Crystal  Space group  Theory  Result
rhombohedral molybdenum trioxide  No. 161  DFT-r2SCAN  vibrational free energy (50 K) 76 meV/atom; vibrational free energy (100 K) 74 meV/atom; vibrational free energy (200 K) 66 meV/atom; vibrational free energy (298 K) 50 meV/atom; vibrational free energy (600 K) -33 meV/atom; vibrational free energy (1000 K) -196 meV/atom
Pd8In2Bi  C2/m  DFT-r2SCAN  plasma frequency 4.92 eV; rms Fermi velocity 5.67 ×10⁵ m/s; resistivity times mean free path 12.5 ×10⁻¹⁶ Ω m²; lowest plasma frequency 4.66 eV; highest plasma frequency 5.26 eV; resistivity times mean free path along best axis 11.5 ×10⁻¹⁶ Ω m²